Computed values

glaserite-type Na₂BaMg(PO₄)₂ (#164); r²SCAN; slope of E_g versus pressure: 72.9 meV/GPa; calculated V(dE_g/dV): -6.49 eV; calculated V(∂E_g^dir/∂V): -5.80 eV; incompressibility K: 89.0 GPa
Sc2Ag4Zn3 (Fmmm); r²SCAN; hyperbolic spectral bandwidth Δ(ħω): 0.00 eV; mean ε2 over 800–2500 nm (interband only, no Drude term): 38
P4/mmm TiAl(110) on F-43m ZnSe(100); r2SCAN+rVV10 (remark: this method failed a lab check: work of separation); work per unit area to separate the interface into two free surfaces: 1.72 J m-2
ZnGeTeO₆ (#149), at 300 kelvin; r²SCAN; third- to second-order force ratio F_3/F_2 in percent at classical thermal displacements: 12; 4ph percentage of the scattering rate of heat-carrying modes: 13; percentage contribution of tunneling to thermal conductivity: 3
ScFe6Sn6 (P6/mmm); r²SCAN; unscreened plasma frequency: 2.29 eV; Fermi velocity v_F (rms): 2.68 ×10⁵ m/s; figure of merit ρ_0λ: 27.5 ×10⁻¹⁶ Ω m²; ω_p,min: 2.13 eV; plasma frequency along the direction where it is highest: 2.57 eV; ρλ along the most favorable axis: 26.1 ×10⁻¹⁶ Ω m²
RbGdP₂S₆ (#2); r2SCAN+rVV10; magnitude of e²qQ/h at the Gd site: 287 MHz; highest zero-field quadrupole resonance frequency of the Gd nuclei: 150 MHz
Hf₃NiAl₃Si₂ (#189); r²SCAN; volume-normalised absorption cross-section of a small spherical particle in water over 400–700 nm: 12 μm²/μm³; volume-normalised absorption cross-section of a small spherical particle in water over 700–1350 nm: 4.6 μm²/μm³
Cd₂GeSiAsP₃ (#1); PBEsol; calculated bandgap energy: 1.03 eV
Ir₂NiCuAl₆ (#38), pressure: 2.5 GPa; PBEsol; reflectance at 589 nm: 44.71 %; real part of the complex refractive index at 589 nm: 3.153; extinction coefficient k at 589 nm: 2.359; real part of the complex refractive index at 193 nm: 1.900; extinction coefficient k at 193 nm: 2.471
B20 rhodium silicide; r2SCAN with spin–orbit coupling (remark: The undoped crystal's own electrons and holes change the coefficient by 10 μV/K or more up to 10²¹ per cm³ at 300 K, up to 10²¹ at 600 K and up to 10²¹ at 900 K, and the second set's often at heavier doping and lower temperature too. Those values hang on the overlap, and on giving electrons and holes the same relaxation time. HSE06 gives these bands no gap); intrinsic electron or hole concentration at room temperature: 4.8e+20 cm^-3; intrinsic electron or hole concentration at 600 K: 5.5e+20 cm^-3; intrinsic electron or hole concentration at 900 K: 6.7e+20 cm^-3
BaAl₄S₇ (010) surface (#31), BaS₃ termination above 2 Al, from the bulk band edges; HSE06; surface ionization potential (IP): 6.83 eV
high-temperature monoclinic bismuth phosphate, bismuth-site iron; r2SCAN with HSE06 band edges; acceptor ionization energy (0/−): 2.73 eV; (0/−) charge transition level below the CBM: 2.56 eV; (−/2−) charge transition level above the VBM: 4.86 eV; (−/2−) charge transition level below the CBM: 0.42 eV
Fm-3m Au(111) on P3121 BaZnO2(0001); r2SCAN+rVV10 (remark: this method failed a lab check: work of separation); work per unit area to separate the interface into two free surfaces: 1.21 J m-2
LiP₅ (#33); r²SCAN; CBM effective mass: 0.47 m0
CaSn₂S₃ (#164), pressure: 4.5 GPa; r²SCAN; median of the optical transition energies: 3.570 eV
HfZrFeRh (#216); r²SCAN; bare intraband plasma frequency ħω_p: 4.66 eV; lowest volume plasmon energy E_p: 12.83 eV; total solar absorptance of an opaque surface: 43 %; T_lum (film thickness 10 nm): 23 %; mean ε2 over 800–2500 nm (interband only, no Drude term): 31